Calculated properties

[r2SCAN] RbAuSnTe3 (Ibam): magnetic moment per formula unit = 0.00 μB
[PBEsol] Ga2CrN3 (C2/m): magnetic moment per formula unit = 0.00 μB
[r²SCAN+rVV10] tetragonal TaNb4MoAl2 (P-4m2): magnetic moment per formula unit = 0.00 μB
[LDA] orthorhombic FeNiB (Ima2): magnetic moment per formula unit = 1.77 μB
[PBEsol] orthorhombic Co2PtCu3 (Amm2) (remark: another spin order may be lower): magnetic moment per formula unit = 3.60 μB
[r2SCAN] cubic LiMnNiGe (F-43m): magnetic moment per formula unit = 4.0 μB
[r²SCANh] tetragonal TbAgTe2 (P-421m): magnetic moment per formula unit = 0.00 μB
[PBE] orthorhombic Li5OBr3 (Imm2): magnetic moment per formula unit = 0.00 μB
[r2SCAN] orthorhombic Ba4Zn3Al (Pmm2): magnetic moment per formula unit = 0.00 μB
[r2SCAN] cubic MgTaIr2 (Fm-3m): magnetic moment per formula unit = 0.93 μB
[PBEsol] hexagonal Co2Al5 (P63/mmc): magnetic moment per formula unit = 0.00 μB
[PBEsol] rhombohedral Na2MnSnCl6 (R3) (remark: other calculations of this phase find no net moment): magnetic moment per formula unit = 5.0 μB
[r2SCAN] rhombohedral ZnPtF6 (R-3): magnetic moment per formula unit = 0.00 μB
[r²SCAN+rVV10] spinel zinc thiochromite: magnetic moment per formula unit = 6.00 μB
[HSE06] trigonal lutetium tellurate (P312): magnetic moment per formula unit = 0.00 μB
[PBE] rhombohedral LuHBr (R-3m): magnetic moment per formula unit = 0.00 μB